Y2Mg2N3Cl (R-3m) by r²SCAN → unit cell volume (hexagonal axes) 347.5 Å³, number of atoms in the cell 24
monoclinic HfSnS4 (C2/m) by LDA → unit cell volume (12 atoms) 252.2 Å³
K2CoO3 (P-1) by r2SCAN+U → unit cell volume 204.4 Å³, number of atoms in the cell 12, volume per atom 17.03 Å³
orthorhombic AlIn (Amm2) by PET-OMAD-S (machine-learned potential) → unit cell volume 85.58 Å³, number of formula units Z 2